Simulation summary

r2SCAN+U+rVV10 gives chromium pentafluoride in Pnma, orthorhombic a mean Bader charge (Cr) of 2.48 e and a mean Bader charge (F) of -0.50 e. r2SCAN meta-GGA gives Au3InSn2 in I4/mmm, tetragonal an interband ε2 (3 eV) of 4.7 and an interband ε2 (5 eV) of 3.2. r2SCAN+rVV10 gives C14H14Cl2CuN2O2 in P-1, triclinic an electron density of states mass of 11 m_e, an effective density of conduction states at 300 K of 8.8e+20 per cm³, a distance to the next conduction band of its spin of 0.31 eV, a distance to the conduction bottom of the other spin of 0.33 eV, a hole mass of 36 m_e and a hole density of states mass of 12 m_e. r2SCAN meta-GGA gives Sr2Ag4Ga3Al in P-4m2 a permittivity at 633 nm (ε1) of -16 and a permittivity at 633 nm (ε2) of 13.